Simulation summary

Calculations on tetragonal CrMnCo$_{2}$ (space group I4/mmm, tetragonal) with r2SCAN meta-GGA yield a resistivity times mean free path along worst axis of 54.3 ×10⁻¹⁶ Ω m².
With r2SCAN shifted to the HSE06 gap, we obtain for orthorhombic uranyl dichloride (space group Pnma, orthorhombic) a refractive index at 589 nm (along a) of 1.97, a refractive index at 589 nm (along b) of 2.23 and a refractive index at 589 nm (along c) of 1.98.
Calculations on orthorhombic Cs$_{2}$LiWF$_{6}$ (space group Pmmn, orthorhombic) with r2SCAN+U yield an electron mass (along c) of 0.48 m_e, an electron mass (along a) of 0.51 m_e and an electron mass (along b) of 0.52 m_e.
Calculations on Te2SeSO8 (space group Cm) with GGA-PBEsol yield a mean electron effective mass of 0.51 electron masses.
Calculations on cubic MnCoTe (space group F$\bar{4}$3m, cubic) with GGA-PBEsol yield a lowest optical phonon at the zone centre (negative if imaginary) of 186.4 cm⁻¹.
Calculations on C substituting for O (CO) in β-Cs$_{2}$I$_{4}$O$_{11}$ (4e site (0.06, 0.75, 0.72), in equilibrium with the decomposition products of the host) with r2SCAN with HSE06 band edges yield a formation energy with Fermi level at valence band top (charge 0) of 4.64 eV, a formation energy with Fermi level at valence band top (charge -1) of 6.99 eV and a formation energy with Fermi level at valence band top (charge -2) of 10.06 eV.
With r2SCAN+rVV10, we obtain for Na3AsSe3 (space group P213) an elastic constant (C11) of 38.7 GPa, an elastic constant (C12) of 15.4 GPa and an elastic constant (C44) of 13.3 GPa.
With r2SCAN with HSE06 band edges, we obtain for Eu substituting for Cu (EuCu) in tetragonal Cu$_{2}$AlBSe$_{4}$ (space group I$\bar{4}$, tetragonal) (Wyckoff 2c, x = 0, y = 0.5, z = 0.25, in the chemical potential limit that most favors the defect) (remark: further charges may be stable) a formation energy with Fermi level in mid gap of 3.12 eV.
Calculations on neutral interstitial O ($\mathrm{O_{i}}$) in tetragonal FrLiWO$_{4}$ (space group I$\bar{4}$, tetragonal) (relative to the pure elements, supercell of 28 atoms) with LAK (remark: doubtful: it includes the strain energy of another functional's geometry) yield a formation energy of 2.3 eV.
Calculations on triclinic C$_{7}$H$_{10}$CoN$_{2}$O$_{11}$ (space group P$\bar{1}$, triclinic) with r2SCAN+U+rVV10 yield an electron density of states mass of 13 m_e, an effective density of conduction states at 300 K of 1.2e+21 per cm³, a distance to the next conduction band of its spin of 0.01 eV, a distance to the conduction bottom of the other spin of 0.01 eV, a hole mass of 42 m_e and a hole density of states mass of 10 m_e.
With HSE06 hybrid DFT, we obtain for a complex of a substitutional Sb impurity and a substitutional Sb impurity (SbGe–SbGe) in germanium a net spin moment (charge +2) of 0 μB and a net spin moment (charge 0) of 0 μB.
With r2SCAN meta-GGA, we obtain for tetragonal Ag$_{4}$Au$_{4}$Ga (space group I4/mmm, tetragonal) a bulk modulus of 123 GPa.
With r2SCAN+U, we obtain for Mn$_{3}$Al$_{2}$Si$_{3}$O$_{12}$ garnet a quadrupole coupling size (Al) of 2.15 MHz, a highest NQR line (Al) of 0.645 MHz, a field gradient Vzz (Si) of -1.64 ×10²¹ V/m², a field gradient's asymmetry (Si) of 0.00, a field gradient Vzz (O) of 5.75 ×10²¹ V/m² and a field gradient's asymmetry (O) of 0.25.
With r2SCAN meta-GGA, we obtain for orthorhombic La$_{3}$Ge$_{5}$ (space group Fdd2, orthorhombic) an electrons per atom (filled shells, La 5d) of 2.1, a band centre from the Fermi level (filled shells, La 5d) of -2.38 eV, an electrons per atom (filled shells, La 4f) of 0.2, a band centre from the Fermi level (filled shells, La 4f) of -1.71 eV, an electrons per atom (filled shells, Ge 4s) of 1.3 and a band centre from the Fermi level (filled shells, Ge 4s) of -8.55 eV.
With r2SCAN+DMFT at 600 K with a fixed double counting, we obtain for Fe2Co3Al (space group P-3m1) (double counting: fixed, bands: r2scan, kelvin: 600) a magnetic ions' share of the states at the poorer edge of the gap by DMFT, taken as 0 if there is no gap or a wide band sets it of 0.00 % and a mean lasting moment of the Fe atoms by DMFT of 2.49 μB.
Calculations on ilmenite-type TiSnO$_{3}$ (space group R$\bar{3}$, rhombohedral) with r2SCAN+U+rVV10 yield a shear modulus of 30 GPa and a Young's modulus of 73 GPa.
With r2SCAN meta-GGA, we obtain for orthorhombic Rb$_{4}$NpPu$_{3}$O$_{12}$ (space group Immm, orthorhombic) a nearest neighbours (Pu–O) of 1.96 Å, a nearest neighbours (Np–O) of 2.01 Å and a nearest neighbours (Rb–O) of 3.06 Å.
Calculations on triclinic RuC$_{4}$O$_{4}$F$_{6}$ (space group P$\bar{1}$, triclinic) with r2SCAN+rVV10 and HSE06 yield a highest polar longitudinal frequency of 1668 cm-1.
Calculations on orthorhombic caesium tetrathiomolybdate (space group Pnma, orthorhombic) with r2SCAN+rVV10 yield a mean electron effective mass of 1.60 electron masses.
With HSE06 hybrid DFT, we obtain for orthorhombic CdZn$_{2}$Sn$_{3}$N$_{6}$ (space group C222, orthorhombic) a calculated band gap of 0.8 eV.
Calculations on monoclinic La$_{2}$Sc$_{3}$Ga$_{4}$ (space group P2$_{1}$/c, monoclinic) with r2SCAN meta-GGA yield a formation energy of -0.7 eV per atom.
Calculations on the (011) surface of Ti6Fe24AlSi17 (space group Immm) (no spin) with r2SCAN meta-GGA yield a surface energy of 2.9 J/m².
With r2SCAN meta-GGA, we obtain for Lu3Y13O24 (space group P1) an electron mass (at 8° from the normal to the ab plane) of 0.54 m_e, an electron mass (at 14° from [110]) of 0.55 m_e and an electron mass (at 12° from [1−10]) of 0.56 m_e.
With HSE06 hybrid DFT, we obtain for orthorhombic MgCd$_{2}$S$_{3}$ (space group Cmc2$_{1}$, orthorhombic) a calculated band gap of 2.9 eV.